Computed values

Formula  Symmetry  Theory  Remark  Electron band mass [m0]
BaSrTe2O6  R-3  DFT-PBEsol  doubtful: two programs disagree under PBEsol  0.89